Au3GeSb (space group C2/m) | DFT (r2SCAN) | energy above hull: 87 meV/atom | cohesive energy: 3.28 eV/atom | states at Fermi level: 0.30 per eV per atom | unenhanced Sommerfeld coefficient: 3.55 mJ/(mol K²) | density: 12.06 g/cm³ | formation energy with spin-orbit coupling: 0.058 eV/atom
CeNb2VO8 (cerium niobium vanadium oxide) (space group Cmmm) | r2SCAN+U | energy above hull: 148 meV/atom | states at Fermi level: 0.54 per eV per atom | unenhanced Sommerfeld coefficient: 15.4 mJ/(mol K²) | density: 5.58 g/cm³
La2Ni4Ge3Sb (space group P4mm) | DFT (r2SCAN) | energy above hull: 40 meV/atom | cohesive energy: 4.77 eV/atom | states at Fermi level: 0.68 per eV per atom | unenhanced Sommerfeld coefficient: 16.1 mJ/(mol K²) | density: 7.80 g/cm³ | formation energy with spin-orbit coupling: -0.704 eV/atom
InTaS2 (indium tantalum sulfide) (space group P63/mmc) | DFT (r2SCAN) | energy above hull: 0.0 meV/atom | cohesive energy: 5.07 eV/atom | states at Fermi level: 0.35 per eV per atom | unenhanced Sommerfeld coefficient: 3.32 mJ/(mol K²) | density: 7.14 g/cm³ | formation energy with spin-orbit coupling: -0.999 eV/atom
V4Si2N (space group Pbam) | DFT (r2SCAN) | energy above hull: 74 meV/atom | cohesive energy: 5.48 eV/atom | states at Fermi level: 0.59 per eV per atom | unenhanced Sommerfeld coefficient: 9.66 mJ/(mol K²) | density: 5.42 g/cm³
Rb3Pd2O4 (rubidium palladium oxide) (space group Cmcm) | DFT (r2SCAN) | energy above hull: 0.0 meV/atom | cohesive energy: 3.55 eV/atom | states at Fermi level: 0.39 per eV per atom | unenhanced Sommerfeld coefficient: 8.37 mJ/(mol K²) | density: 5.06 g/cm³
Mg-Pd-In compound MgPd2In (space group P4/mmm) | DFT (r2SCAN) | energy above hull: 42 meV/atom | cohesive energy: 3.74 eV/atom | states at Fermi level: 0.36 per eV per atom | unenhanced Sommerfeld coefficient: 3.44 mJ/(mol K²) | density: 8.78 g/cm³
Ca-Hf-Pt compound Ca3HfPt4 (space group P4/mmm) | DFT (r2SCAN) | energy above hull: 30 meV/atom | cohesive energy: 5.42 eV/atom | states at Fermi level: 0.42 per eV per atom | unenhanced Sommerfeld coefficient: 8.00 mJ/(mol K²) | density: 11 g/cm³ | formation energy with spin-orbit coupling: -0.955 eV/atom
Co-Ru-Al compound CoRu5Al6 (space group Immm) | DFT (r2SCAN) | energy above hull: 9 meV/atom | cohesive energy: 5.49 eV/atom | states at Fermi level: 0.79 per eV per atom | unenhanced Sommerfeld coefficient: 22.2 mJ/(mol K²) | density: 7.72 g/cm³
Ba-Ag-Ga compound BaAg3Ga (space group Imma) | DFT (r2SCAN) | energy above hull: 54 meV/atom | cohesive energy: 2.92 eV/atom | states at Fermi level: 0.37 per eV per atom | unenhanced Sommerfeld coefficient: 4.30 mJ/(mol K²) | density: 7.04 g/cm³
Ho-Ir compound Ho3Ir (space group Pnma) | DFT (r2SCAN) (remark: 4f levels left out) | energy above hull: 0.0 meV/atom | states at Fermi level: 0.85 per eV per atom | unenhanced Sommerfeld coefficient: 8.04 mJ/(mol K²) | density: 10.96 g/cm³ | formation energy with spin-orbit coupling: -0.681 eV/atom
NiPdAu (space group Cmcm) | DFT (r2SCAN) | energy above hull: 77 meV/atom | cohesive energy: 4.06 eV/atom | states at Fermi level: 0.53 per eV per atom | unenhanced Sommerfeld coefficient: 3.78 mJ/(mol K²) | density: 13.71 g/cm³ | formation energy with spin-orbit coupling: 0.000 eV/atom
Y2MgZrN (yttrium magnesium zirconium nitride) (space group P4/mmm) | DFT (r2SCAN) | energy above hull: 70 meV/atom | cohesive energy: 4.87 eV/atom | states at Fermi level: 0.61 per eV per atom | unenhanced Sommerfeld coefficient: 7.25 mJ/(mol K²) | density: 4.75 g/cm³
Y-Rh-Ga compound Y2Rh4Ga5 (space group Fmmm) | DFT (r2SCAN) | energy above hull: 93 meV/atom | cohesive energy: 4.79 eV/atom | states at Fermi level: 0.54 per eV per atom | unenhanced Sommerfeld coefficient: 14.1 mJ/(mol K²) | density: 7.96 g/cm³
Ag-Ga compound AgGa5 (space group P4/mmm) | DFT (r2SCAN) | energy above hull: 125 meV/atom | cohesive energy: 2.72 eV/atom | states at Fermi level: 0.37 per eV per atom | unenhanced Sommerfeld coefficient: 5.16 mJ/(mol K²) | density: 7.23 g/cm³
NaHg2F8 (space group C2/m) | r2SCAN+rVV10 | energy above hull: 44 meV/atom | cohesive energy: 2.40 eV/atom | states at Fermi level: 0.30 per eV per atom | unenhanced Sommerfeld coefficient: 7.8 mJ/(mol K²) | density: 6.09 g/cm³ | formation energy with spin-orbit coupling: -1.535 eV/atom